LaSnOS2 (P4/nmm) by r2SCAN (remark: has imaginary modes) -> most negative phonon frequency -64 cm-1, upper limit of the phonon spectrum 552 cm-1
BaMg<sub>2</sub>O<sub>3</sub> (Immm), 300 K by r2SCAN -> third-order anharmonic force in classically sampled thermal configurations as a percent of the harmonic force 15, four-phonon share of heat-carrying phonon scattering in per cent 7, percentage of κ<sub>lat</sub> carried by phonon coherences 4
IrNiTi (P6<sub>3</sub>/mmc) by PBEsol + spin-orbit coupling -> plasma frequency along the a axis 3.7 eV, c-axis plasma frequency 4.2 eV
Fe<sub>2</sub>Si<sub>2</sub>Y (I4/mmm) by r²SCAN+rVV10 -> shear modulus 74 GPa, E-modulus 187 GPa